[DFT-r2SCAN] Zr2HfC3 (C2/m, No. 12): total DOS at the Fermi energy calculated with SOC = 0.13 per eV per atom, atomisation energy per atom including spin-orbit effects = 7.70 eV per atom
[DFT-r2SCAN] Pa2AcLaO8 (I-4m2, No. 119): E_hull = 50 meV atom⁻¹, cohesive energy Ec = 7.49 eV per atom, ρ = 9.19 g/cm^3, SOC-corrected formation energy = -3.927 eV per atom
[DFT-HSE06] CaHF (P4/nmm, No. 129): photon energy at which the absorption coefficient reaches 10 μm⁻¹ = 5.538 eV, R at 589 nm = 5.802 %, n at 589 nm = 1.635, k at 589 nm = 0.000, n at 193 nm = 1.986, k at 193 nm = 0.411
[SevenNet-l3i5+D3(BJ) (machine-learned potential)] LiO2Br (P42/ncm, No. 138) (remark: without LO-TO splitting): maximum zone-center phonon frequency (no LO-TO splitting) = 656 cm⁻¹
[DFT-r2SCAN] Y2PdAs2 (P63mc): atomic volume = 22.0 Å^3/atom
[DFT-r2SCAN] Ga3RuZr2 (P63/mmc, No. 194), neutral Ru-on-Zr antisite defect, 36-atom cell: DOS within ~0.4 eV of EF = 0.534 states/eV per atom
[SevenNet-0 (machine-learned potential)] TaLuP2 (P63/mmc, No. 194): atomic volume = 17.3 Å^3/atom
[HSE06+D3(BJ)] C38H40Cl6N6O2S2 (P-1, No. 2), at 2 GPa (remark: doubtful: the cell isn't fully relaxed): theoretical Eg = 1.12 eV
[DD-PBE0] Sr3BaSb2O (I4mm, No. 107): theoretical Eg = 1.48 eV
[DFT-r2SCAN] Ti2MoC2 (C2/m), (010) surface: electron work function = 3.94 eV
[r²SCAN+rVV10] Cs3La3PuTe8 (R-3m): E_f = -1.60 eV per atom
[DFT-r2SCAN] AlGaO3 (R32, No. 155), neutral Ga vacancy, Ga-rich: formation energy without structural relaxation = 10.83 eV, total magnetic moment change ΔM = 3 Bohr magnetons
[DFT-HSE06] TaIr (P4/mmm), (110) surface, 8.1 Å film (remark: doubtful: it includes the strain energy of another functional's geometry): E_surf = 3.32 J m⁻²
[r²SCAN+rVV10 with HSE06 band edges] fcc Ag(100)/rhombohedral RbLaSe2(10-14), lattice match 2 (remark: this method failed a lab check: a barrier's change between two metals on one substrate): ΦBn = 0.720 eV, ΦBp = 2.15 eV
[DFT-PBEsol] SnGa2MgAs4 (I-42m, No. 121), Ga-site Hg, 1 in 10: substitution energy E_sub = 1.23 eV
[DFT-HSE06] (In0.75Rh0.25)2O3 (R-3c, No. 167), random-alloy phase: theoretical electronic band gap Eg with SOC included = 2.08 eV
[r²SCAN with HSE06 band edges] SrGeO3 (P-1, No. 2), Ge-site Al, site 2i at 0.24 0.2 0.86: spectral width of the emission at T = 300 K (e⁻ capture, initial q = 0) = 0.73 eV
[DFT-r2SCAN] Mn4GeS8 (R-3m, No. 166), neutral Mn vacancy (site 1 of 2), 26-atom cell: DOS within ~0.4 eV of EF = 0.268 states/eV per atom, spin polarisation near the Fermi level = 56.49 %, net spin magnetisation per cell = 21.25 Bohr magnetons, maximum spin magnetic moment on a single atom = 4.040 Bohr magnetons
[DFT-r2SCAN] In3Ga4Ge2 (P-62m): theoretical Eg = 0.00 eV
[DFT-HSE06] Ba6PSe2I3 (C2/m, No. 12): theoretical Eg = 0.00 eV
[DFT-PBEsol] CdAg2GeTeSe3 (Cm, No. 8): isotropic shear modulus μ (Hill approximation) = 14.48 GPa, E_VRH = 39.66 GPa, max. Γ phonon freq. (computed cell) = 254.6 cm⁻¹, energy relative to the composition-weighted average of Ag2CdGeTe4 and Ag2CdGeSe4 in their I-42m forms = 5.677 meV atom⁻¹, Poisson's ratio (Hill) = 0.369, isotropic aggregate VP = 3.445 km s⁻¹
[r²SCAN+D4] hexagonal Ni2P: spin moment at the Ni site = 0.00 Bohr magnetons
[r²SCAN+U] SnCrZnF6 (Cc, No. 9): electric field gradient Vzz at Zn = 5.78 ×10²¹ V/m², electric field gradient asymmetry η at the zinc nucleus = 0.16, unsigned quadrupole coupling constant (QCC) of Zn = 17.1 MHz, highest pure quadrupole resonance frequency of zinc = 5.09 MHz, electric field gradient Vzz at Cr = -1.07 ×10²¹ V/m², electric field gradient asymmetry η at the chromium nucleus = 0.37
[DFT-r2SCAN] Pd4LaAs3 (P4/mmm, No. 123): mean La Bader volume = 21.5 Å3, mean Pd Bader volume = 18.0 Å3, mean As Bader volume = 18.3 Å3